Simulation summary

[DFT (r2SCAN)] Ga3PtY2 [Fmmm]: formation energy per atom = -1.0 eV per atom
[DFT (r2SCAN)] ScInO3 [R3c]: formation energy per atom = -2.8 eV per atom
[DFT (r2SCAN)] TaW2Fe9 [R-3m]: formation energy per atom = 0.2 eV per atom
[r2SCAN+rVV10] InTl2P2S7 [C2/m]: formation energy per atom = -0.5 eV per atom
[SevenNet-l3i5 (machine-learned potential)] CaLaCu [Cmcm]: formation energy per atom = -0.1 eV per atom
[r2SCAN-L] Sn2Cu2Ca [C2/m]: formation energy per atom = -0.3 eV per atom
[r2SCAN+rVV10] NaAs2S3 [Cm]: formation energy per atom = -0.4 eV per atom
[optPBE-vdW] CsSnSb [P63mc]: formation energy per atom = -0.4 eV per atom
[DFT (PBEsol)] FrK3F4 [Cmmm]: formation energy per atom = -2.6 eV per atom
[DFT (r2SCAN)] BaOsH9 [P63/mmc]: formation energy per atom = -0.2 eV per atom
[MS0] GaPO4 [I-4] (remark: doubtful: it includes the strain energy of another functional's geometry): formation energy per atom = -2.3 eV per atom [lab value: GaPO4 (trigonal, P3121): formation enthalpy -1413 kJ/mol]
[DFT (r2SCAN)] PtSbSe [P213]: formation energy per atom = -0.5 eV per atom
[r2SCAN+rVV10] K2CdU2Se6 [C2/m]: formation energy per atom = -1.4 eV per atom
[DFT (r2SCAN)] FeTi5Sb3 [P63/mcm]: formation energy per atom = -0.5 eV per atom
[vdW-DF-C09] Mn3TaHf2 [R-3m] (remark: doubtful: it includes the strain energy of another functional's geometry): formation energy per atom = -0.2 eV per atom
[DFT (PBEsol)] Sc4O3 [Cmmm]: formation energy per atom = -2.6 eV per atom
[vdW-DF3-opt2] CaRbF3 [Pm-3m]: formation energy per atom = -3.6 eV per atom
[r2SCAN+U] V2CrFeO8 [C2/m]: formation energy per atom = -2.2 eV per atom
[r2SCAN+rVV10] Dy2PmCs3Te6 [C2/m]: formation energy per atom = -1.7 eV per atom
[HSE06+D3] Ni3S4 [Fd-3m] (remark: D3 may have made this false): formation energy per atom = -0.5 eV per atom [lab value: formation enthalpy -301.2 kJ/mol, or -0.446 eV/atom (298 K)]
[r2SCAN+U+rVV10] MoSeF7 [P21/c]: formation energy per atom = -2.2 eV per atom
[DFT (PBEsol)] CoNi2Ge [F-43m]: formation energy per atom = -0.2 eV per atom
[DFT (PBEsol)] BiLi2SbSe4 [P2/m]: formation energy per atom = -0.7 eV per atom
[DFT (r2SCAN)] NbSn2AlO6 [R3]: formation energy per atom = -2.4 eV per atom
[PET-MAD (a learned potential that was trained on r2SCAN), at its own relaxed structure and not DFT's] Heusler Pd2HfAl [Fm-3m]: formation energy per atom = -0.8 eV per atom
[PBEsol+SOC] RbAcTe2 [P63/mmc] (remark: doubtful: it includes the strain energy of another functional's geometry): formation energy per atom = -1.4 eV per atom
[DFT (r2SCAN)] In4PtPdBa2 [Amm2]: formation energy per atom = -0.7 eV per atom
[DFT (PBEsol)] Ga2Al3 [R-3m]: formation energy per atom = 0.0 eV per atom
[r2SCAN+rVV10] C5H4N2O5Pb [P21/c]: formation energy per atom = -0.7 eV per atom
[DFT (r2SCAN)] MgCoRhGe [F-43m]: formation energy per atom = -0.3 eV per atom
[DFT (r2SCAN)] Co3Sc2Si4 [Cmce]: formation energy per atom = -0.7 eV per atom
[DFT (r2SCAN)] Mn4NbTi [R3m]: formation energy per atom = 0.0 eV per atom